Ni2GeO4 (space group Fd-3m) was studied in r2SCAN+U, where its specific heat capacity at 300 K equals 0.516 kJ/(kg K). hexagonal BaSnSi₃O₉ (space group #188) was studied in r²SCAN, where its specific heat capacity at 300 K equals 0.477 kJ/(kg K).